Computed values

Crystal & Symmetry & Functional & Result \\
\hline
Ga$_4$Ni$_5$Nb & R$\bar{3}$m, No. 166 & r²SCAN & unit cell volume (hexagonal axes) 750.6 Å³; number of atoms in the cell 60 \\
GeSe2 & P-3m1 & optB88-vdW & unit cell volume 71.74 Å³; number of atoms in the cell 3; volume per atom 23.91 Å³ \\
Rb2WBr6 & Fm-3m & r²SCAN & unit cell volume 1158 Å³; number of atoms in the cell 36; volume per atom 32.17 Å³ \\
Hg$_2$GeBi$_4$ & P$\bar{4}$2m, No. 111 & r2SCAN+rVV10 & unit cell volume 234.1 Å³; number of formula units Z 1 \\
ZrTiSe$_4$ & P$\bar{3}$m1, No. 164 & HSE06+D3(BJ) & unit cell volume 132.0 Å³; number of formula units Z 1; volume per atom 22.00 Å³ \\
PtSi$_2$ & Pnnm, No. 58 & r²SCAN & unit cell volume 95.94 Å³; number of formula units Z 2 \\
HfScSi & P4/nmm, No. 129 & r²SCAN & unit cell volume 113.6 Å³; number of formula units Z 2 \\
L12 ScIr3 & Pm-3m & PBEsol & unit cell volume 59.08 Å³; number of atoms in the cell 4 \\
TaW$_3$ & P4/mmm, No. 123 & LDA & unit cell volume (4 atoms) 63.11 Å³ \\
scheelite-type bismuth orthoarsenate & - & r²SCAN & unit cell volume 303.8 Å³; number of atoms in the cell 24 \\
ZnAu$_2$SiS$_4$ & I$\bar{4}$2m, No. 121 & WC & unit cell volume 326.9 Å³; number of atoms in the cell 16 \\
iron mononitride (FeN) & I4/mmm, No. 139 & GAM & unit cell volume (Z = 2) 37.74 Å³ \\
CsZnCoH6 & P312 & SevenNet-0+D3(BJ) (machine-learned potential) & unit cell volume (9 atoms) 107.5 Å³ \\
CuIrRuNb & Pmmm, No. 47 & r²SCAN & unit cell volume 56.81 Å³; number of formula units Z 1; volume per atom 14.20 Å³ \\
C$_{16}$H$_{12}$I$_2$ & R$\bar{3}$m, No. 166 & r2SCAN+rVV10 & unit cell volume (hexagonal axes) 1002 Å³; number of atoms in the cell 90; volume per atom 11.13 Å³ \\
Cr$_2$Ag$_6$O$_9$ & Fm$\bar{3}$m, No. 225 & r2SCAN+U & unit cell volume 967.6 Å³; number of formula units Z 4 \\
ScRbC$_2$O$_6$ & R$\bar{3}$, No. 148 & MACE-MPA-0 (machine-learned potential) & unit cell volume (hexagonal axes, 30 atoms) 427.7 Å³ \\
BiRh$_4$Mn$_4$Sb$_3$ & P$\bar{4}$3m, No. 215 & SevenNet-l3i5 (machine-learned potential) & unit cell volume (12 atoms) 232.5 Å³; volume per atom 19.38 Å³ \\
V$_2$AgLi$_3$K$_2$O$_8$ & P$\bar{4}$, No. 81 & r²SCAN & unit cell volume (16 atoms) 209.7 Å³ \\
SnSc$_4$AsSe$_2$ & P2/m, No. 10 & r²SCAN & unit cell volume (Z = 1) 174.4 Å³ \\
Ti$_2$CN & P$\bar{3}$m1, No. 164 & MACE-MPA-0 (machine-learned potential) & unit cell volume (Z = 1) 39.32 Å³ \\
RbIBr2 & Pnma & r2SCAN+rVV10 & unit cell volume (Z = 4) 577.4 Å³ \\
Ni$_4$Eu$_3$Ca & Pmm2, No. 25 & r²SCAN & unit cell volume (Z = 1) 178.9 Å³ \\
PdRe & P4/mmm, No. 123 & r²SCAN & unit cell volume 29.14 Å³; number of formula units Z 1 \\
Ga$_4$GeSb$_2$Se & I$\bar{4}$2m, No. 121 & r²SCAN & unit cell volume 421.4 Å³; number of formula units Z 2; volume per atom 26.34 Å³ \\
TiSiC2 & P3m1 & PBE & unit cell volume (Z = 4) 189.3 Å³ \\
M-yttrium orthotantalate & - & MACE-MPA-0 (machine-learned potential) & unit cell volume 303.9 Å³; number of atoms in the cell 24; volume per atom 12.66 Å³ \\
Ti2BiN & P63/mmc & r²SCAN & unit cell volume 123.0 Å³; number of atoms in the cell 8 \\
ZnLi$_2$F$_4$ & R$\bar{3}$, No. 148 & r²SCAN & unit cell volume (hexagonal axes) 1615 Å³; number of atoms in the cell 126 \\
Fe$_{11}$MnLu & Imm2, No. 44 & PBE & unit cell volume 326.0 Å³; number of formula units Z 2 \\
MnCa$_4$O$_5$ & Immm, No. 71 & r2SCAN+U & unit cell volume 263.8 Å³; number of atoms in the cell 20; volume per atom 13.19 Å³ \\
Bi$_2$SmLi$_3$ & P$\bar{3}$m1, No. 164 & PBEsol & unit cell volume (Z = 1) 138.6 Å³ \\